Simulation summary

We ran r2SCAN+rVV10 on NaBC6H3F5 in P21 and found that its single-layer thickness (outermost atoms, center to center) is 11.56 Å, its bulk interlayer spacing is 12.53 Å and its shortest interlayer contact distance d_min is 2.71 Å.
We ran r2SCAN+rVV10 on V2CSe2 in P-3m1, No. 164 and found that its single-layer thickness (outermost atoms, center to center) is 5.53 Å, its monolayer strain on release from the crystal is 0.0 %, its bulk interlayer spacing is 8.85 Å and its shortest interlayer contact distance d_min is 3.77 Å.
When Co(PF6)2 in P-1, No. 2 is calculated with r2SCAN+U+rVV10, the single-layer thickness (outermost atoms, center to center) is 6.56 Å, the bulk interlayer spacing is 7.77 Å and the shortest interlayer contact distance d_min is 2.81 Å.
We ran r2SCAN+rVV10 on RhTeCl in C2/m, No. 12 and found that its single-layer thickness (outermost atoms, center to center) is 2.77 Å, its bulk interlayer spacing is 5.72 Å and its shortest interlayer contact distance d_min is 3.68 Å.